Calculated properties

| crystal | space group | system | functional | remark | result |
|---|---|---|---|---|---|
| CoTcO4Br | No. 2 | - | r2SCAN+U+rVV10 shifted to the HSE06 gap | - | refractive index n at 18° from [100] (λ = 589 nm) 2.43; RI at 589 nm (37° from the c axis) 2.61; n(589 nm, E nearly ⊥ ac) 2.65 |
| ErAsSe | No. 62 | at T = 300 K | r2SCAN | - | frequency below which phonons contribute 50% of κL in 100 nm grains 89 1/cm; frequency below which phonons contribute 90% of κL in 100 nm grains 154 1/cm |
| MnPt9Al2 | No. 123 | - | r2SCAN | - | orbital-resolved DOS at EF for Mn 3d (eV⁻¹ per Mn atom) 0.32; orbital-resolved DOS at EF for Pt 5d (eV⁻¹ per Pt atom) 0.83; orbital-resolved DOS at EF for Al 3p (eV⁻¹ per Al atom) 0.10 |
| amorphous Mg61Ta32Ni7 | - | - | r2SCAN | a learned potential made the glass | density 6.308 g/cm3; ⟨CN⟩ 12.203; mean bond distance 3.040 Å; per-atom formation energy 0.167 eV per atom |
| Ca5YAg3 | No. 38 | - | LDA | doubtful: it includes the strain energy of another functional's geometry | ΔE_mix vs. P-62m Ca2Ag and P-62m Y2Ag 35.77 meV per atom |
| MgPdF6 | No. 148 | - | r2SCAN shifted to the HSE06 gap | - | direct absorption edge (α = 1 μm⁻¹) 4.31 eV; theoretical energy difference ΔE (absorption onset minus band gap) 0.09 eV; direct absorption edge (α = 10 μm⁻¹) 4.52 eV; absorption coefficient at 589 nm from direct transitions 0.00 per μm; ideal solar cell efficiency for a 0.5 μm thick absorber with direct absorption only 0.0 % |
| NaLiY2F8 | No. 63 | free holes | r2SCAN + spin-orbit coupling | The holes are so heavy that they may hop rather than move in bands, which the calculation assumes | Seebeck coefficient α for a doping density of 1e+18/cm³ at 600 K 837 μV/K; Seebeck coefficient α for a doping density of 1e+19/cm³ at 600 K 638 μV/K; Seebeck coefficient α for a doping density of 1e+20/cm³ at 600 K 440 μV/K; Seebeck coefficient α for a doping density of 1e+21/cm³ at 600 K 246 μV/K |
| Ag2ZnIn2S5 | No. 8 | - | r2SCAN | - | highest polar LO phonon frequency 354 1/cm |